DFT results

According to self-consistent phonons (a learned potential corrected by r2SCAN, on DFT's structure as the potential relaxed it when warm), As2Be2O7 (P-1, #2) (temperature: 300) has a lowest static phonon frequency in the supercell at 300 K (SCPH, r2SCAN-corrected potential) of 124 cm⁻¹, a static frequency of the softest cell-doubling mode at 300 K (SCPH, r2SCAN-corrected potential) of 135 cm⁻¹, a static frequency of the lowest-lying zone-centre optic mode at 300 K by SCPH with an interatomic potential corrected to the r2SCAN level of 202 cm⁻¹, a static ω of the lowest optical phonon at Γ (if polar, T = 300 K, SCPH, r²SCAN-corrected ML potential) of 202 cm⁻¹, a lattice anharmonicity σ for thermal plus zero-point displacements at 300 K by SCPH with an r2SCAN-corrected machine-learning force field of 0.20 and a volume at 300 K from SCPH with an r2SCAN-corrected machine-learned potential of 8.81 Å³ per atom.